Computed values

r2SCAN predicts that K₂Te₂O₇ in #74 has a magnetic moment of 0.00 μB per atom.
r2SCAN gives Ti₂ReNi₉ intermetallic in #166 a magnetic moment of 0.00 μB per atom.
r2SCAN predicts that ScTiCu₂ intermetallic in #225 has a magnetic moment of 0.00 μB per atom.
r2SCAN gives zinc titanium niobium oxide (ZnTi₃Nb₂O₁₂) in #65 a magnetic moment of 0.00 μB per atom.
r2SCAN gives NdZr2Mn6Si6 in I4/mmm (remark: 4f moments left out; the magnetic order is undecided) a magnetic moment of 0.29 μB per atom.
r2SCAN+U gives LaFeO3 in Im-3 a magnetic moment of 0.00 μB per atom. In the lab, LaFeO3 (orthorhombic perovskite, Pnma) shows a saturation moment per atom of 0.0088 μB (single crystal, in a saturating field, weak ferromagnetic moment of canted antiferromagnet, bulk).
PBE gives BaCsBr₂Cl in #62 a magnetic moment of 0.00 μB per atom.
r2SCAN predicts that NaAg₂ intermetallic in #227 has a magnetic moment of 0.00 μB per atom.
r2SCAN predicts that LiHgO in R-3m has a magnetic moment of 0.00 μB per atom.
r2SCAN predicts that thorium platinum silicide (Th₂PtSi₃) in #20 has a magnetic moment of 0.00 μB per atom.
r2SCAN+rVV10 gives radium palladium arsenide (RaPdAs₂) in #63 a magnetic moment of 0.00 μB per atom.
r2SCAN+rVV10 predicts that As₂O₂Cl₆ in #12 has a magnetic moment of 0.00 μB per atom.
r2SCAN gives calcium aluminum selenide (CaAl₂Se₄) in #70 a magnetic moment of 0.00 μB per atom.
r2SCAN gives BiAuBaLiAs in #129 a magnetic moment of 0.00 μB per atom.
r2SCAN predicts that niobium molybdenum carbide (Nb₆Mo₂C₇) in #212 has a magnetic moment of 0.00 μB per atom.
r2SCAN+D4 predicts that SbF₄ in #5 has a magnetic moment of 0.00 μB per atom.
r2SCAN+rVV10 predicts that Mo₂LiS₄F in #156 has a magnetic moment of 0.00 μB per atom.
r2SCAN gives NbCo2Si2 in I4/mmm a magnetic moment of 0.00 μB per atom.
r2SCAN gives lithium nickel nitride (Li₆Ni₂N₃) in #38 (remark: the magnetic order is undecided) a magnetic moment of 0.00 μB per atom.
r2SCAN+rVV10 gives potassium samarium selenide (KSmSe₂) in #166 (remark: 4f moments left out) a magnetic moment of 0.00 μB per atom.
r2SCAN+rVV10 gives niobium molybdenum selenide (NbMoSe₄) in #6 a magnetic moment of 0.00 μB per atom.
r2SCAN predicts that cesium barium protactinium oxide (Cs₃Ba₂Pa₃O₁₁) in #123 has a magnetic moment of 0.00 μB per atom.
r2SCAN+rVV10 gives LiOsWO6 in P42nm a magnetic moment of 0.00 μB per atom.
r2SCAN+rVV10 predicts that yttrium bismuth selenide (YBiSe) in #129 has a magnetic moment of 0.00 μB per atom.
PBE predicts that ScNiBe2 in C2/m has a magnetic moment of 0.00 μB per atom.
r2SCAN+rVV10 gives sodium manganese bismuth phosphide (Na₃Mn₃BiP₂) in #129 a magnetic moment of 0.00 μB per atom.
r2SCAN predicts that strontium gold gallium silicide (SrAuGa₂Si) in #107 has a magnetic moment of 0.00 μB per atom.
r2SCAN+rVV10 predicts that Ni₂Li₉O₄F₅ in #71 has a magnetic moment of 0.00 μB per atom.
r2SCAN+rVV10 gives calcium manganese arsenide (CaMn₂As₂) in #164 a magnetic moment of 0.00 μB per atom.
r2SCAN gives zinc nickel gallium sulfide (ZnNiGa₂S₄) in #82 a magnetic moment of 0.00 μB per atom.
r2SCAN+U gives rubidium nickel chloride in #221 a magnetic moment of 0.00 μB per atom.
r2SCANh gives K2ZrAs2O6 in R-3m a magnetic moment of 0.00 μB per atom.